DFT results

compound, space group, system, functional, remark, result
InAl3P4, Pmn21, -, DFT-r2SCAN, -, E_form -0.65 eV atom⁻¹
C1 Co3 Rh1, #221, at the lattice parameters of RhCo3N, DFT-HSE06, -, theoretical E_gap 0.00 eV
MgGa12Al6, R-3m, -, DFT-r2SCAN, -, Re(ε) at 633 nm -39; imaginary part of the dielectric constant at a wavelength of 633 nm 26
Mn4Al3, C2/m, -, DFT-r2SCAN, -, E_form -0.17 eV atom⁻¹
Ag1 Ca6 Pd2, #71, -, DFT-r2SCAN, -, N(E_F) 0.56 per eV per atom
Al3 La5, #140, -, DFT-r2SCAN, -, La-5d N(E_F) per eV per La atom 0.99; La-4f N(E_F) per eV per La atom 0.099; Al-3p N(E_F) per eV per Al atom 0.59
Ti4IrAl, C2/m, -, DFT-r2SCAN, -, N(E_F) 0.64 per eV per atom
Cs2Li2ThTe4, C2/m, -, r2SCAN+rVV10, -, "root mean square displacement (RMSD) of Cs along the crystallographic a axis at 298 K 0.154 Å; root-mean-square displacement of cesium atoms along b at 298 K 0.156 Å; u_rms,∥c(Cs, 298 K) 0.149 Å; root mean square displacement (RMSD) of Li along the crystallographic a axis at 298 K 0.143 Å; root-mean-square displacement of lithium atoms along b at 298 K 0.143 Å; u_rms,∥c(Li, 298 K) 0.168 Å"
SrNi5Si3, Cmcm, -, DFT-r2SCAN, -, "CIELAB lightness L* 80; CIELAB a* 1; CIELAB b* (+ yellow, − blue) 6; chroma C* 6"
ordered GaAs0.75P0.25, #215, Va_{As} defect, r2SCAN with HSE06 band edges, -, (3+/+) defect level above the top of the valence band 0.01 eV; (3+/+) defect level below the bottom of the conduction band 1.66 eV; (+/−) defect level above the top of the valence band 0.70 eV; (+/−) defect level below the bottom of the conduction band 0.97 eV; (−/2−) defect level above the top of the valence band 1.57 eV; (−/2−) defect level below the bottom of the conduction band 0.10 eV
Ce2NCl2F, Ibam, -, r2SCAN+U, -, E_form -2.93 eV atom⁻¹
ordered LaGa2.5Al0.5, #38, -, DFT-r2SCAN, -, bare plasma frequency ω_pl 3.64 eV; root-mean-square Fermi velocity 5.96 ×10⁵ m/s; ρ_0λ product 23.8 ×10⁻¹⁶ Ω m²; min. plasma freq. 2.78 eV; maximum plasma frequency 4.88 eV; ρλ along the most favorable axis 13.9 ×10⁻¹⁶ Ω m²
Au1 La2 Pt1, #11, -, DFT-r2SCAN, -, stiffness coefficient c46 -0.6 GPa
O5 Sn1 Sr2 Zn1, #36, -, DFT-r2SCAN, -, average Sr Bader charge 1.59 e; average Zn Bader charge 1.23 e; average Sn Bader charge 2.43 e; average O Bader charge -1.37 e
ordered GaSb0.25As0.75, #215, -, r2SCAN + spin-orbit coupling, "The undoped crystal's own electrons and holes change the coefficient by 10 μV/K or more up to 10¹⁸ per cm³ at 600 K and up to 10¹⁹ at 900 K, and the second set's often at heavier doping and lower temperature too. Those values, of which some even have their sign reversed, hang on the gap, and on giving electrons and holes the same relaxation time. r2SCAN usually makes a gap too narrow. HSE06 gives these bands a gap of 0.69 eV", σ/τ at zero doping and T = 300 K 0.0012 ×10¹⁸ per Ω m s; σ/τ at zero doping and T = 600 K 0.084 ×10¹⁸ per Ω m s; σ/τ at zero doping and T = 900 K 0.43 ×10¹⁸ per Ω m s
Cu1 Ni1 O4 Pt1, #74, -, r2SCAN+U, -, theoretical E_gap 0.07 eV
Au1 Ba1 Ga1 Zn2, #107, -, DFT-r2SCAN, -, gallium 4s occupation number per atom 1.6; E_F-referenced center of mass of the occupied Ga 4s partial DOS -6.18 eV; gallium 4p occupation number per atom 3.3; E_F-referenced center of mass of the occupied Ga 4p partial DOS -2.24 eV
Co2 H1 O6 Te1, #1, -, r2SCAN+U, -, E_form -1.19 eV atom⁻¹
W4MoCr, P4/mmm, -, DFT-r2SCAN, -, absorptive part ε_2 of the interband dielectric function averaged from 800 to 2500 nm 31
Co2 Ge2 Sc1, #139, -, DFT-r2SCAN, "metallic, and in good metals electrons carry most of the heat", Pugh's ratio B/G 1.59; longitudinal elastic wave velocity (v_l) 5.62 km s⁻¹; sound velocity v_T (shear mode) 3.29 km s⁻¹; average elastic wave velocity v_m 3.65 km s⁻¹; Debye temperature 444 K; minimum lattice contribution to the thermal conductivity 1.1 W m-1 K-1
Ce1 N4 Sr2 Zr1, #10, 1/1 superlattice, PET-OMat-S+D3(BJ) (machine-learned potential), -, atomic volume 15.6 Å³/atom
distorted antiperovskite Ca3AsN, -, conduction electrons, r2SCAN + spin-orbit coupling, -, "S (300 K, doping 1e+18 cm⁻³) -440 uV/K; S (300 K, doping 1e+19 cm⁻³) -252 uV/K; S (300 K, doping 1e+20 cm⁻³) -100 uV/K; S (300 K, doping 1e+21 cm⁻³) -27 uV/K"
Ca4 Pu1 Te5, #139, -, r2SCAN+rVV10, -, bare plasma frequency ω_pl 0.92 eV; root-mean-square Fermi velocity 2.49 ×10⁵ m/s; ρ_0λ product 151 ×10⁻¹⁶ Ω m²; min. plasma freq. 0.64 eV; maximum plasma frequency 1.03 eV; ρλ along the most favorable axis 116 ×10⁻¹⁶ Ω m²
Ca6 N1 Se1 Sn2, #225, -, r2SCAN+rVV10, -, average Ca Bader charge 1.36 e; average Sn Bader charge -2.26 e; average N Bader charge -2.06 e; average Se Bader charge -1.60 e